DFT results

Task: estimate the DFT-r2SCAN result for CoNi$_{5}$Mg$_{2}$C$_{2}$ (space group I4/mmm) (remark: doubtful: the cells may be in different spin or electronic states, so their differences needn't come from the stated change).
Answer: unit-cell volume (Z = 2) 216.7 Å³

Task: estimate the PET-MAD-S 1.6 (machine-learned potential) result for Sn$_{3}$As$_{4}$ (space group Fd-3m).
Answer: unit cell volume 1511 Å³, number of formula units Z 8 and volume per atom 26.98 Å³